Simulation summary

MoAu₃Te₄ (No. 215) by BLYP → net moment 0.09 μB/formula unit
BiZn₃₂Ta₁₅O₇₂ (No. 143) by r2SCAN meta-GGA → net moment 0.00 μB/formula unit
PbMg₂O₄ (No. 91) by r2SCAN meta-GGA → net moment 0.00 μB/formula unit
TeO₃ (No. 136) by r2SCAN+rVV10 → net moment 0.00 μB/formula unit
Si₂Se (No. 63) by DFT (PBEsol) → net moment 0.00 μB/formula unit
fluorite-type MgF₂ by r2SCAN meta-GGA → net moment 0.00 μB/formula unit
MgNiGe (No. 62) by DFT (PBE) → net moment 0.00 μB/formula unit
CoSe (P63/mmc) by DFT-LDA (remark: doubtful) → net moment 0.00 μB/formula unit
CeAu₄ZnGa (No. 119) by DFT-LDA → net moment 0.47 μB/formula unit
Rb₂HgNiCl₆ (No. 164) by r2SCAN+rVV10 → net moment 0.00 μB/formula unit
Ti7Pd9Sb9 (P-4n2) by r2SCAN meta-GGA → net moment 0.00 μB/formula unit
Fe₅Si (No. 123) by r2SCAN meta-GGA → net moment 12.29 μB/formula unit